First-principles data

HSE06 with spin–orbit coupling run on SnGe2Si in I-42d finished: Seebeck coefficient S of the undoped material at 600 K = -245 μV/K, Seebeck coefficient S of the undoped material at 900 K = -173 μV/K
r²SCAN with spin–orbit coupling run on ZnSiP in C2/m (remark: The undoped crystal's own electrons and holes change the coefficient by 10 μV/K or more up to 10¹⁹ per cm³ at 300 K, up to 10²⁰ at 600 K and up to 10²⁰ at 900 K, and the second set's often at heavier doping and lower temperature too. Those values, of which some even have their sign reversed, hang on the overlap, and on giving electrons and holes the same relaxation time. r2SCAN can close a real gap. HSE06 gives these bands a gap of 0.37 eV) finished: 300 K undoped thermopower along the axis of third-highest σ = -2 μV/K, 600 K undoped thermopower along the axis of third-highest σ = -52 μV/K, 900 K undoped thermopower along the axis of third-highest σ = -134 μV/K
HSE06 with spin–orbit coupling run on BaIn2 in Imma finished: undoped a-axis Seebeck coefficient at 300 K = -8 μV/K, undoped a-axis Seebeck coefficient at 600 K = -14 μV/K, undoped a-axis Seebeck coefficient at 900 K = -15 μV/K, thermoelectric power of the undoped crystal parallel to the b axis at 300 K = 4 μV/K, thermoelectric power of the undoped crystal parallel to the b axis at 600 K = 9 μV/K, thermoelectric power of the undoped crystal parallel to the b axis at 900 K = 12 μV/K
r²SCAN with spin–orbit coupling run on HoSe2 in P4/nmm (remark: The undoped crystal's own electrons and holes change the coefficient by 10 μV/K or more up to 10²⁰ per cm³ at 300 K, up to 10²¹ at 600 K and up to 10²¹ at 900 K, and the second set's often at heavier doping and lower temperature too. Those values hang on the overlap, and on giving electrons and holes the same relaxation time. r2SCAN can close a real gap) finished: undoped a-axis Seebeck coefficient at 300 K = 0 μV/K, undoped a-axis Seebeck coefficient at 600 K = 1 μV/K, undoped a-axis Seebeck coefficient at 900 K = 1 μV/K, intrinsic Seebeck coefficient along the c axis at 300 K = 6 μV/K, intrinsic Seebeck coefficient along the c axis at 600 K = -2 μV/K, intrinsic Seebeck coefficient along the c axis at 900 K = -17 μV/K
HSE06 with spin–orbit coupling run on ScInS2 in R3m finished: Seebeck coefficient S of the undoped material at 600 K = 119 μV/K, Seebeck coefficient S of the undoped material at 900 K = 114 μV/K
r²SCAN with spin–orbit coupling run on Cu2SnS3 in Cmc21 (remark: The undoped crystal's own electrons and holes change the coefficient by 10 μV/K or more up to 10¹⁹ per cm³ at 300 K, up to 10²⁰ at 600 K and up to 10²⁰ at 900 K, and the second set's often at heavier doping and lower temperature too. Those values, of which some even have their sign reversed, hang on the gap, and on giving electrons and holes the same relaxation time. r2SCAN usually makes a gap too narrow. HSE06 gives these bands a gap of 0.70 eV) finished: intrinsic Seebeck coefficient along the c axis at 300 K = -90 μV/K, intrinsic Seebeck coefficient along the c axis at 600 K = -63 μV/K, intrinsic Seebeck coefficient along the c axis at 900 K = -46 μV/K
r²SCAN with spin–orbit coupling run on SrMg2BiSb in P3m1 (remark: The undoped crystal's own electrons and holes change the coefficient by 10 μV/K or more up to 10¹⁸ per cm³ at 900 K, and the second set's often at heavier doping and lower temperature too. Those values hang on the gap, and on giving electrons and holes the same relaxation time. r2SCAN usually makes a gap too narrow. HSE06 gives these bands a gap of 0.86 eV) finished: undoped a-axis Seebeck coefficient at 600 K = -189 μV/K, undoped a-axis Seebeck coefficient at 900 K = -181 μV/K, intrinsic Seebeck coefficient along the c axis at 600 K = 390 μV/K, intrinsic Seebeck coefficient along the c axis at 900 K = 291 μV/K
r²SCAN with spin–orbit coupling run on Ba5Bi2O2 in P4/mmm (remark: The undoped crystal's own electrons and holes change the coefficient by 10 μV/K or more up to 10¹⁸ per cm³ at 300 K, up to 10¹⁹ at 600 K and up to 10¹⁹ at 900 K, and the second set's often at heavier doping and lower temperature too. Those values hang on the gap, and on giving electrons and holes the same relaxation time. r2SCAN usually makes a gap too narrow. HSE06 gives these bands a gap of 0.16 eV) finished: undoped a-axis Seebeck coefficient at 300 K = 142 μV/K, undoped a-axis Seebeck coefficient at 600 K = 124 μV/K, undoped a-axis Seebeck coefficient at 900 K = 108 μV/K, intrinsic Seebeck coefficient along the c axis at 300 K = -206 μV/K, intrinsic Seebeck coefficient along the c axis at 600 K = -151 μV/K, intrinsic Seebeck coefficient along the c axis at 900 K = -111 μV/K
r²SCAN with spin–orbit coupling run on Ba4AsPO in Cmcm (remark: The undoped crystal's own electrons and holes change the coefficient by 10 μV/K or more up to 10¹⁸ per cm³ at 900 K, and the second set's often at heavier doping and lower temperature too. Those values hang on the gap, and on giving electrons and holes the same relaxation time. r2SCAN usually makes a gap too narrow. HSE06 gives these bands a gap of 1.19 eV) finished: undoped a-axis Seebeck coefficient at 600 K = -355 μV/K, undoped a-axis Seebeck coefficient at 900 K = -316 μV/K, thermoelectric power of the undoped crystal parallel to the b axis at 600 K = -370 μV/K, thermoelectric power of the undoped crystal parallel to the b axis at 900 K = -267 μV/K, intrinsic Seebeck coefficient along the c axis at 600 K = -348 μV/K, intrinsic Seebeck coefficient along the c axis at 900 K = -305 μV/K
HSE06 with spin–orbit coupling run on Ge2Sb2Se5 in P-3m1 finished: undoped a-axis Seebeck coefficient at 300 K = -65 μV/K, intrinsic Seebeck coefficient along the c axis at 300 K = 219 μV/K, intrinsic Seebeck coefficient along the c axis at 600 K = 279 μV/K, intrinsic Seebeck coefficient along the c axis at 900 K = 242 μV/K
r²SCAN with spin–orbit coupling run on Tl2SnO3 in Pnma finished: undoped a-axis Seebeck coefficient at 900 K = -533 μV/K, thermoelectric power of the undoped crystal parallel to the b axis at 900 K = -183 μV/K, intrinsic Seebeck coefficient along the c axis at 900 K = -655 μV/K
r²SCAN+U with spin–orbit coupling run on MgNiO3 in R-3 finished: undoped a-axis Seebeck coefficient at 900 K = 63 μV/K, intrinsic Seebeck coefficient along the c axis at 900 K = 69 μV/K
r²SCAN with spin–orbit coupling run on Zr2FePdBi2 in I-42d (remark: The undoped crystal's own electrons and holes change the coefficient by 10 μV/K or more up to 10¹⁸ per cm³ at 600 K and up to 10¹⁹ at 900 K, and the second set's often at heavier doping and lower temperature too. Those values, of which some even have their sign reversed, hang on the gap, and on giving electrons and holes the same relaxation time. HSE06 gives these bands a gap of 1.00 eV) finished: Seebeck coefficient S of the undoped material at 600 K = -115 μV/K, Seebeck coefficient S of the undoped material at 900 K = -81 μV/K
HSE06 with spin–orbit coupling run on Rb2Sn2O3 in R-3m finished: Seebeck coefficient S of the undoped material at 900 K = 236 μV/K
r²SCAN with spin–orbit coupling run on KZn4P3 in R-3m (remark: The undoped crystal's own electrons and holes change the coefficient by 10 μV/K or more up to 10¹⁸ per cm³ at 600 K and up to 10¹⁹ at 900 K, and the second set's often at heavier doping and lower temperature too. Those values, of which some even have their sign reversed, hang on the gap, and on giving electrons and holes the same relaxation time. r2SCAN usually makes a gap too narrow. HSE06 gives these bands a gap of 1.17 eV) finished: undoped a-axis Seebeck coefficient at 600 K = -237 μV/K, undoped a-axis Seebeck coefficient at 900 K = -185 μV/K, intrinsic Seebeck coefficient along the c axis at 600 K = -248 μV/K, intrinsic Seebeck coefficient along the c axis at 900 K = -251 μV/K
HSE06 with spin–orbit coupling run on MgTa2S4 in Imm2 finished: Seebeck coefficient S of the undoped material at 300 K = -121 μV/K, Seebeck coefficient S of the undoped material at 600 K = -82 μV/K, Seebeck coefficient S of the undoped material at 900 K = -56 μV/K
r²SCAN with spin–orbit coupling run on CuAuTeSe3 in P21/m (remark: The undoped crystal's own electrons and holes change the coefficient by 10 μV/K or more up to 10¹⁹ per cm³ at 300 K, up to 10²⁰ at 600 K and up to 10²⁰ at 900 K, and the second set's often at heavier doping and lower temperature too. Those values, of which some even have their sign reversed, hang on the gap, and on giving electrons and holes the same relaxation time. r2SCAN usually makes a gap too narrow. HSE06 gives these bands a gap of 0.37 eV) finished: Seebeck coefficient α (undoped, direction of maximum σ, T = 600 K) = -154 μV/K, Seebeck coefficient α (undoped, direction of maximum σ, T = 900 K) = -138 μV/K, intrinsic S at T = 600 K along the principal axis with the second-largest σ = 32 μV/K, intrinsic S at T = 900 K along the principal axis with the second-largest σ = 30 μV/K
r²SCAN with spin–orbit coupling run on half-Heusler TmNiSb (remark: The undoped crystal's own electrons and holes change the coefficient by 10 μV/K or more up to 10¹⁹ per cm³ at 600 K and up to 10²⁰ at 900 K, and the second set's often at heavier doping and lower temperature too. Those values hang on the gap, and on giving electrons and holes the same relaxation time. In the DFT code and without spin-orbit coupling, HSE06 gives these bands a gap of 0.41 eV) finished: Seebeck coefficient S of the undoped material at 300 K = 139 μV/K, Seebeck coefficient S of the undoped material at 600 K = 62 μV/K, Seebeck coefficient S of the undoped material at 900 K = 31 μV/K
HSE06 with spin–orbit coupling run on TiRuGe in Ima2 finished: Seebeck coefficient S of the undoped material at 300 K = 5 μV/K, Seebeck coefficient S of the undoped material at 600 K = 4 μV/K, Seebeck coefficient S of the undoped material at 900 K = -3 μV/K
HSE06 with spin–orbit coupling run on Ba2Cu2S3 in C2/m finished: Seebeck coefficient S of the undoped material at 900 K = -487 μV/K
HSE06 with spin–orbit coupling run on BiAuSeS in R3m finished: undoped a-axis Seebeck coefficient at 600 K = -408 μV/K, undoped a-axis Seebeck coefficient at 900 K = -281 μV/K, intrinsic Seebeck coefficient along the c axis at 600 K = 535 μV/K, intrinsic Seebeck coefficient along the c axis at 900 K = 483 μV/K
r²SCAN with spin–orbit coupling run on YPSe2S2 in P-1 finished: Seebeck coefficient S of the undoped material at 900 K = -402 μV/K
r²SCAN with spin–orbit coupling run on hexagonal DyH3 (remark: The undoped crystal's own electrons and holes change the coefficient by 10 μV/K or more up to 10¹⁹ per cm³ at 300 K, up to 10¹⁹ at 600 K and up to 10²⁰ at 900 K, and the second set's often at heavier doping and lower temperature too. Those values hang on the gap, and on giving electrons and holes the same relaxation time. r2SCAN can close a real gap. In the DFT code and without spin-orbit coupling, HSE06 gives these bands a gap of 0.22 eV) finished: Seebeck coefficient S of the undoped material at 300 K = 11 μV/K, Seebeck coefficient S of the undoped material at 600 K = 13 μV/K, Seebeck coefficient S of the undoped material at 900 K = 13 μV/K
HSE06 with spin–orbit coupling run on Nb2Rh2GaSb in I-42d finished: Seebeck coefficient S of the undoped material at 600 K = -246 μV/K, Seebeck coefficient S of the undoped material at 900 K = -225 μV/K
HSE06 with spin–orbit coupling run on CaZn2Sb2 in P-3m1 finished: undoped a-axis Seebeck coefficient at 300 K = -230 μV/K, undoped a-axis Seebeck coefficient at 600 K = -189 μV/K, undoped a-axis Seebeck coefficient at 900 K = -167 μV/K, intrinsic Seebeck coefficient along the c axis at 300 K = 405 μV/K, intrinsic Seebeck coefficient along the c axis at 600 K = 257 μV/K, intrinsic Seebeck coefficient along the c axis at 900 K = 194 μV/K
r²SCAN with spin–orbit coupling run on PtGeSe in Pca21 (remark: The undoped crystal's own electrons and holes change the coefficient by 10 μV/K or more up to 10¹⁸ per cm³ at 600 K and up to 10¹⁹ at 900 K, and the second set's often at heavier doping and lower temperature too. Those values, of which some even have their sign reversed, hang on the gap, and on giving electrons and holes the same relaxation time. r2SCAN usually makes a gap too narrow. HSE06 gives these bands a gap of 0.86 eV) finished: intrinsic Seebeck coefficient along the c axis at 300 K = -662 μV/K, intrinsic Seebeck coefficient along the c axis at 600 K = -292 μV/K, intrinsic Seebeck coefficient along the c axis at 900 K = -194 μV/K
HSE06 with spin–orbit coupling run on Al2BiSb in I-42d finished: undoped a-axis Seebeck coefficient at 600 K = -453 μV/K, undoped a-axis Seebeck coefficient at 900 K = -284 μV/K, intrinsic Seebeck coefficient along the c axis at 600 K = -432 μV/K, intrinsic Seebeck coefficient along the c axis at 900 K = -247 μV/K
r²SCAN with spin–orbit coupling run on CaYCuTe2Se in Cmcm (remark: The undoped crystal's own electrons and holes change the coefficient by 10 μV/K or more up to 10¹⁹ per cm³ at 900 K, and the second set's often at heavier doping and lower temperature too. Those values hang on the gap, and on giving electrons and holes the same relaxation time. r2SCAN usually makes a gap too narrow. HSE06 gives these bands a gap of 1.01 eV) finished: undoped a-axis Seebeck coefficient at 600 K = -166 μV/K, undoped a-axis Seebeck coefficient at 900 K = -138 μV/K, thermoelectric power of the undoped crystal parallel to the b axis at 600 K = 89 μV/K, thermoelectric power of the undoped crystal parallel to the b axis at 900 K = 84 μV/K, intrinsic Seebeck coefficient along the c axis at 600 K = 177 μV/K, intrinsic Seebeck coefficient along the c axis at 900 K = 56 μV/K
HSE06 with spin–orbit coupling run on marcasite-type FeP2 in Pnnm finished: Seebeck coefficient S of the undoped material at 900 K = 155 μV/K
HSE06 with spin–orbit coupling run on Ca3GeN3 in R-3 finished: Seebeck coefficient S of the undoped material at 900 K = -247 μV/K
r²SCAN with spin–orbit coupling run on Cu4TiSe4 in I-42m (remark: The undoped crystal's own electrons and holes change the coefficient by 10 μV/K or more up to 10¹⁸ per cm³ at 900 K, and the second set's often at heavier doping and lower temperature too. Those values hang on the gap, and on giving electrons and holes the same relaxation time. r2SCAN usually makes a gap too narrow. HSE06 gives these bands a gap of 2.05 eV) finished: undoped a-axis Seebeck coefficient at 900 K = 120 μV/K, intrinsic Seebeck coefficient along the c axis at 900 K = -153 μV/K
r²SCAN with spin–orbit coupling run on In2HfS3 in P21/m (remark: The undoped crystal's own electrons and holes change the coefficient by 10 μV/K or more up to 10¹⁹ per cm³ at 300 K, up to 10²⁰ at 600 K and up to 10²⁰ at 900 K, and the second set's often at heavier doping and lower temperature too. Those values, of which some even have their sign reversed, hang on the gap, and on giving electrons and holes the same relaxation time. r2SCAN usually makes a gap too narrow. HSE06 gives these bands a gap of 0.11 eV) finished: Seebeck coefficient S of the undoped material at 300 K = -4 μV/K, Seebeck coefficient S of the undoped material at 600 K = -23 μV/K, Seebeck coefficient S of the undoped material at 900 K = -34 μV/K